When La2CrO6 (C2/c) is calculated with r²SCAN, the mean Bader basin volume V_Bader of La is 18.5 Å³, the mean Bader basin volume V_Bader of Cr is 6.9 Å³ and the mean Bader basin volume V_Bader of O is 14.1 Å³.

When CN3V6 (R3) is calculated with r²SCAN, the mean Bader basin volume V_Bader of V is 9.8 Å³, the mean Bader basin volume V_Bader of C is 10.7 Å³ and the mean Bader basin volume V_Bader of N is 9.6 Å³.

When PrPtAl (Pnma) is calculated with r²SCAN, the mean Bader basin volume V_Bader of Pr is 20.3 Å³, the mean Bader basin volume V_Bader of Pt is 32.9 Å³ and the mean Bader basin volume V_Bader of Al is 10.7 Å³.

When Ba3LaO4 (I4/mmm) is calculated with r²SCAN, the mean Bader basin volume V_Bader of Ba is 24.8 Å³, the mean Bader basin volume V_Bader of La is 21.5 Å³ and the mean Bader basin volume V_Bader of O is 16.1 Å³.

When Br2CuGaI2 (C2) is calculated with r²SCAN+rVV10, the mean Bader basin volume V_Bader of Cu is 16.2 Å³, the mean Bader basin volume V_Bader of Ga is 14.2 Å³, the mean Bader basin volume V_Bader of I is 44.5 Å³ and the mean Bader basin volume V_Bader of Br is 36.5 Å³.

We ran r²SCAN+U on Co3(AsO4)2 (I-4) and found that its mean Bader basin volume V_Bader of Co is 9.3 Å³, its mean Bader basin volume V_Bader of As is 7.6 Å³ and its mean Bader basin volume V_Bader of O is 13.0 Å³.

When Zr3Co8Pt (R3m) is calculated with r²SCAN, the mean Bader basin volume V_Bader of Zr is 13.2 Å³, the mean Bader basin volume V_Bader of Co is 12.9 Å³ and the mean Bader basin volume V_Bader of Pt is 20.1 Å³.

We ran r²SCAN on Au3FePd8 (P-1) and found that its mean Bader basin volume V_Bader of Fe is 10.9 Å³, its mean Bader basin volume V_Bader of Pd is 15.3 Å³ and its mean Bader basin volume V_Bader of Au is 17.2 Å³.

When BCuO2 (I-42d) is calculated with r²SCAN, the mean Bader basin volume V_Bader of Cu is 10.6 Å³, the mean Bader basin volume V_Bader of B is 1.2 Å³ and the mean Bader basin volume V_Bader of O is 10.1 Å³.

We ran r²SCAN on CrNi14Ta (P4/mmm) and found that its mean Bader basin volume V_Bader of Ta is 12.1 Å³, its mean Bader basin volume V_Bader of Cr is 9.7 Å³ and its mean Bader basin volume V_Bader of Ni is 11.0 Å³.

When C15H11NO2 (P2_1) is calculated with r²SCAN+rVV10, the mean Bader basin volume V_Bader of C is 10.0 Å³, the mean Bader basin volume V_Bader of H is 6.6 Å³, the mean Bader basin volume V_Bader of O is 18.9 Å³ and the mean Bader basin volume V_Bader of N is 10.9 Å³.

When Co5FeSc6 (Immm) is calculated with r²SCAN, the mean Bader basin volume V_Bader of Sc is 10.8 Å³, the mean Bader basin volume V_Bader of Fe is 20.4 Å³ and the mean Bader basin volume V_Bader of Co is 20.5 Å³.